## Pd2LiSb (space group Fm-3m), in the YPd2Sb lattice
PBEsol+DMFT results
electronic heat capacity coefficient: 4.268 mJ/(mol K²)

## SnCoIrSc(1 1 0) surface (space group F-43m), t_film = 4.4 Å
PBEsol+DMFT results
electronic heat capacity coefficient: 8.456 mJ/(mol K²)